Simulation summary

## magnesium orthosilicate in No. 36, T = 300 K
r2SCAN results
median heat-carrier speed in the most thermally conductive direction: 4.0 km/s
median phonon scattering time for heat-carrying modes in the direction of best heat conduction: 1.4 ps

## La2RhCuAs2O2 in P-4m2, at 300 K
r2SCAN results
median heat-carrier speed in the most thermally conductive direction: 1.7 km/s
median phonon scattering time for heat-carrying modes in the direction of best heat conduction: 1.8 ps

## BaZnTe₂O₇ in No. 40, T = 600 K
r2SCAN results
median heat-carrier speed in the most thermally conductive direction: 2.1 km/s
median phonon scattering time for heat-carrying modes in the direction of best heat conduction: 2.8 ps

## BiCuO3 in P21/c, at 300 K
r2SCAN results
median speed of heat-carrying phonons along the lowest-κ direction: 1.2 km/s
median τph (heat carriers, lowest-κ direction): 24 ps

## Ba2Ca2Sb2O in I4/mmm, at 600 K
r2SCAN+rVV10 results
median speed of heat-carrying phonons along the lowest-κ direction: 1.6 km/s
median τph (heat carriers, lowest-κ direction): 10 ps

## CsSmCdSe₃ in No. 63, T = 300 K
r2SCAN+rVV10 results
median speed of heat-carrying phonons along the lowest-κ direction: 0.79 km/s
median τph (heat carriers, lowest-κ direction): 13 ps

## CrNbSe₄S in No. 11, T = 300 K
r2SCAN+rVV10 results
median speed of heat-carrying phonons along the lowest-κ direction: 1.1 km/s
median τph (heat carriers, lowest-κ direction): 50 ps

## barytocalcite barium calcium carbonate, T = 300 K
r2SCAN results
median heat-carrier speed: 2.4 km/s
median lifetime of heat-carrying phonons: 4.0 ps

## CrNb₂O₆ in No. 15, T = 300 K
r2SCAN+U results
median speed of heat-carrying phonons along the lowest-κ direction: 2.0 km/s
median τph (heat carriers, lowest-κ direction): 11 ps

## gold(I) cyanide in No. 183, T = 300 K
r2SCAN+rVV10 results
median speed of heat-carrying phonons along the lowest-κ direction: 0.84 km/s
median τph (heat carriers, lowest-κ direction): 6.0 ps

## iridium tetrafluoride in No. 43, T = 300 K
r2SCAN results
median speed of heat-carrying phonons along the lowest-κ direction: 1.1 km/s
median τph (heat carriers, lowest-κ direction): 22 ps

## CsVI₃ in No. 194, T = 300 K
r2SCAN+U+rVV10 results
median heat-carrier speed in the most thermally conductive direction: 1.2 km/s
median phonon scattering time for heat-carrying modes in the direction of best heat conduction: 3.0 ps

## Mn₃PSe₈ in No. 166, T = 600 K
r2SCAN+rVV10 results
median speed of heat-carrying phonons along the lowest-κ direction: 1.3 km/s
median τph (heat carriers, lowest-κ direction): 30 ps

## NaLiNb₂O₄ in No. 164, T = 300 K
r2SCAN results
median speed of heat-carrying phonons along the lowest-κ direction: 3.3 km/s
median τph (heat carriers, lowest-κ direction): 15 ps

## CaBe₂N₂ in No. 140, T = 300 K
r2SCAN results
median speed of heat-carrying phonons along the lowest-κ direction: 2.6 km/s
median τph (heat carriers, lowest-κ direction): 3.3 ps

## La₂SnS₅ in No. 55, T = 300 K
r2SCAN results
median heat-carrier speed in the most thermally conductive direction: 2.1 km/s
median phonon scattering time for heat-carrying modes in the direction of best heat conduction: 5.1 ps